Q: What does r2SCAN+D3(BJ) give for a two-dimensional structure of LaFI2 (180°-twisted bilayer, I-on-F stacking)?
A: The binding energy per unit area between the two layers is 0.200 J m⁻².

Q: What does r2SCAN+rVV10 give for a two-dimensional structure of CaTlSCl (180°-twisted bilayer, Tl-on-S stacking)?
A: The binding energy per unit area between the two layers is 0.181 J m⁻².